DFT results

Calculations on monoclinic HfTaN (space group C2/m) with r2SCAN yield a volume of 14.3 Å³/atom.
Calculations on Li₃UF₆ (space group P4/nmm) with r2SCAN+U yield a density of 5.55 g/cm³ and an energy above competing phases of 85 meV/atom.
With r2SCAN+rVV10, we obtain for a Sb(0001)/Ge$_2$Sb$_2$Te$_5$(0001) stack (remark: this method failed a lab check: work of separation) a work of separation of 0.40 J/m².
With r2SCAN, we obtain for tetragonal Fe$_3$Si$_4$B (space group I4/mcm) a density of 5.28 g/cm³, an energy above competing phases of 384 meV/atom, a cohesive energy of 4.75 eV/atom and a states at Fermi level of 0.26 per eV per atom.
With r2SCAN+U+rVV10, we obtain for monoclinic V$_6$O$_5$F$_{19}$ (space group Cm) a formation energy of -2.73 eV/atom.
With PET-OMAD-S (machine-learned potential), we obtain for trigonal Ge$_5$Si$_7$ (space group P3m1) a lowest optical phonon at the zone centre (negative if imaginary) of 45.38 cm⁻¹, a mean lattice thermal conductivity at 300 K of 38.70 W/(m K), a lattice thermal conductivity across the c axis at 300 K of 44.78 W/(m K), a lattice thermal conductivity along the c axis at 300 K of 26.52 W/(m K) and a mean lattice thermal conductivity at 300 K with a single isotope of each element of 44.08 W/(m K).
Calculations on tetragonal Ba$_2$Sr$_2$Bi$_2$O (space group I4/mmm) with r2SCAN+rVV10 yield an isochoric specific heat at 298 K of 0.191 J/(g K).
Calculations on a (010)-oriented surface of orthorhombic ZnAlON (space group Pmc2$_1$) (Zn-terminated, with N beneath, from the bulk band edges) with r2SCAN yield a surface electron affinity of 3.68 eV.
With PBEsol, we obtain for tetragonal Pt$_2$CuIn (space group P4/mmm) a volume of 15.2 Å³/atom.
Calculations on Sc2Pd9Ag (space group P4/mmm) with r2SCAN (remark: metallic, and in good metals electrons carry most of the heat) yield a bulk over shear modulus of 3.06, a longitudinal sound speed of 4.71 km/s, a transverse sound speed of 2.24 km/s, a mean sound speed of 2.52 km/s, a Debye temperature of 301 K and a minimum lattice thermal conductivity of 0.82 W/(m K).
Calculations on TiRuAl2 (space group F-43m) with r2SCAN yield an elastic constant (C11) of 203 GPa, an elastic constant (C12) of 160 GPa and an elastic constant (C44) of 125 GPa.
With r2SCAN, we obtain for cubic Sr$_4$Al$_6$O$_{12}$Se (space group I$\bar{4}$3m) (remark: signs depend on the cell's orientation) a piezoelectric stress coefficient (e14) of 0.52 C/m².